ScInAlN$_{3}$ [Imm2, No. 44]; MACE-MPA-0 (machine-learned potential); cell volume 132.4 Å³; number of formula units Z 2; volume per atom 11.03 Å³
Fe$_{3}$AlSi$_{2}$ [P4/mmm, No. 123]; DFT-r2SCAN; cell volume (6 atoms) 63.12 Å³
KAlF4 [P4/mbm]; DFT-r2SCAN; cell volume (12 atoms) 155.8 Å³
BaIClF [I4/mmm, No. 139]; DFT-r2SCAN; cell volume (Z = 4) 545.3 Å³
1T-ZrSe2 [P-3m1]; rev-vdW-DF2; cell volume (3 atoms) 75.42 Å³; volume per atom 25.14 Å³
KSi$_{2}$N$_{3}$ [Cmc2$_{1}$, No. 36]; DFT-r2SCAN; cell volume (24 atoms) 268.6 Å³
K$_{2}$ZnZrS$_{4}$ [Cm, No. 8]; DFT-r2SCAN; cell volume (16 atoms) 375.5 Å³; volume per atom 23.47 Å³
MnAu2 [I4/mmm]; DFT-PBEsol; cell volume 96.44 Å³; number of formula units Z 2
Ga7AlS8 [P3m1]; HSE06+D3(BJ); cell volume 333.3 Å³; number of formula units Z 1
Sb$_{3}$GaSe$_{2}$S$_{2}$Te$_{2}$ [Cm, No. 8]; PET-OMat-S+D3(BJ) (machine-learned potential); cell volume (20 atoms) 534.6 Å³
K$_{2}$GeBr$_{6}$ [P2$_{1}$/c, No. 14]; PBE+D3(BJ); cell volume (Z = 2) 549.0 Å³
Zn$_{2}$GePbAs$_{4}$ [Fmm2, No. 42]; PET-MAD-S 1.6 (machine-learned potential); cell volume (Z = 4) 783.4 Å³; volume per atom 24.48 Å³
Mo$_{2}$S$_{2}$SeTe [P3m1, No. 156]; rVV10; cell volume 125.5 Å³; number of atoms in the cell 6; volume per atom 20.91 Å³
Ca$_{6}$Mg$_{2}$O [Fm-3m, No. 225]; SOGGA; cell volume (36 atoms) 1043 Å³
Sc$_{8}$As$_{3}$PSb$_{4}$ [I4/mmm, No. 139]; DFT-PBEsol; cell volume 703.8 Å³; number of formula units Z 2
LiCa$_{2}$BiO [P4/mmm, No. 123]; MACE-MPA-0 (machine-learned potential); cell volume 103.6 Å³; number of atoms in the cell 5
Mn$_{2}$CoZn [P4mm, No. 99]; DFT-HSE06; cell volume (4 atoms) 61.81 Å³
LaCu2 [P6/mmm]; DFT-r2SCAN; cell volume 61.92 Å³; number of formula units Z 1
HgCd$_{2}$SeS$_{2}$ [Cmc2$_{1}$, No. 36]; r2SCAN+rVV10; cell volume 631.2 Å³; number of formula units Z 4; volume per atom 26.30 Å³
YAlSn [I41md]; DFT-r2SCAN; cell volume (Z = 4) 292.4 Å³; volume per atom 24.37 Å³
CaPtSi [P2$_{1}$/c, No. 14]; DFT-r2SCAN; cell volume 238.6 Å³; number of formula units Z 4; volume per atom 19.88 Å³
InGa$_{4}$P$_{4}$Sb [R3m, No. 160]; DFT-PBEsol; cell volume (hexagonal axes) 677.0 Å³; number of formula units Z 3
Ga$_{3}$Al$_{2}$As$_{2}$Sb$_{3}$ [R3m, No. 160]; DFT-r2SCAN; cell volume (hexagonal axes) 791.5 Å³; number of formula units Z 3
W$_{2}$S [C2/m, No. 12]; DFT-r2SCAN; cell volume 406.3 Å³; number of atoms in the cell 24